Computed values

[DFT (r2SCAN)] face-centered tetragonal In: unit cell volume = 52.63 Å³, number of atoms in the cell = 2
[DFT (r2SCAN)] RuPdAl2 (space group Fm-3m): unit cell volume = 216.5 Å³, number of formula units Z = 4
[DFT (r2SCAN)] Zr16Hf4O37S (space group P1): unit cell volume = 718.6 Å³, number of atoms in the cell = 58
[DFT (r2SCAN)] manganese germanide Mn4Ge (space group I4/m): unit cell volume (Z = 2) = 142.3 Å³
[r2SCAN+rVV10] strontium osmium oxide SrOsO3 (space group C2/m): unit cell volume (Z = 4) = 301.8 Å³
[DFT (r2SCAN)] α-Ga2O3: unit cell volume (hexagonal axes, 30 atoms) = 291.5 Å³, volume per atom = 9.716 Å³
[MACE-MPA-0 (machine-learned potential)] Zn2PbSeTe2 (space group Cm): unit cell volume (24 atoms) = 769.1 Å³, volume per atom = 32.05 Å³
[MACE-MPA-0+D3(BJ) (machine-learned potential)] AgAuO8Br2 (space group R3m): unit cell volume (hexagonal axes) = 962.1 Å³, number of formula units Z = 3
[DFT (r2SCAN)] magnesium nitride Mg3N2 (space group R-3c): unit cell volume (hexagonal axes, 30 atoms) = 358.8 Å³
[DFT (r2SCAN)] CrGaB (space group Cmcm): unit cell volume = 122.8 Å³, number of atoms in the cell = 12, volume per atom = 10.23 Å³
[hybrid DFT (HSE06)] Ge4RuP4 (space group P1): unit cell volume = 161.6 Å³, number of formula units Z = 1
[SevenNet-0 (machine-learned potential)] strontium iridium oxide Sr2Ir3O8 (space group R-3m): unit cell volume (hexagonal axes, Z = 3) = 562.3 Å³
[PET-OMAD-S (machine-learned potential)] tantalum copper sulfide TaCuS2 (space group P6_3mc): unit cell volume = 126.5 Å³, number of atoms in the cell = 8
[PET-OMat-S (machine-learned potential)] zinc cadmium antimonide Zn3CdSb8 (space group P1): unit cell volume = 404.1 Å³, number of formula units Z = 1
[DFT-PBEsol] HfGeO4 (space group P21212): unit cell volume (12 atoms) = 127.6 Å³, volume per atom = 10.63 Å³
[r2SCAN+rVV10] RbZn2Sb2 (space group I4/mmm): unit cell volume (Z = 2) = 281.8 Å³
[DFT (r2SCAN)] manganese cadmium zinc oxide MnCdZnO3 (space group P-3m1) (remark: not the ground state): unit cell volume = 134.2 Å³, number of atoms in the cell = 12
[DFT-PBE] Cd2SeTe (space group P3m1): unit cell volume = 130.7 Å³, number of formula units Z = 1
[MS2] half-Heusler CoTiSb: unit cell volume (Z = 4) = 198.6 Å³
[vdW-DF-cx] intermetallic Sc2Y (space group P6/mmm): unit cell volume = 77.82 Å³, number of formula units Z = 1, volume per atom = 25.94 Å³
[HSE06+D3] SiP2O6F2 (space group P-3): unit cell volume (Z = 1) = 127.9 Å³, volume per atom = 11.63 Å³
[DFT (r2SCAN)] fcc Fe (space group Fm-3m) (remark: doubtful): unit cell volume (4 atoms) = 48.48 Å³
[PBE+D3(BJ)] VWS2Se2 (space group P-6m2): unit cell volume = 108.5 Å³, number of formula units Z = 1
[hybrid DFT (HSE06)] rock-salt YN (space group Fm-3m): unit cell volume = 116.4 Å³, number of atoms in the cell = 8